Calculations on NaTcO(AsO4) (Pnma) with DFT-r2SCAN yield a magnetic moment of 0.00 μB/formula unit.